Compound; Symmetry; Theory; Result
orthorhombic FeSO₄·2H₂O; Pccn; r2SCAN+U; "n(Fe 3d) per atom summed over filled states 6.2; occupied Fe 3d band centre relative to the VBM -3.09 eV; n(H 1s) per atom summed over filled states 0.3; occupied H 1s band centre relative to the VBM -8.75 eV; n(S 3p) per atom summed over filled states 1.2; occupied S 3p band centre relative to the VBM -7.82 eV"
Mg5Ga12Al2; C2/m; r²SCAN; "n(Ga 4s) per atom summed over filled states 1.2; DOS-weighted average of E − E_F over occupied Ga 4s states -6.26 eV; n(Ga 4p) per atom summed over filled states 2.4; DOS-weighted average of E − E_F over occupied Ga 4p states -3.77 eV; n(Al 3p) per atom summed over filled states 1.9; DOS-weighted average of E − E_F over occupied Al 3p states -4.51 eV"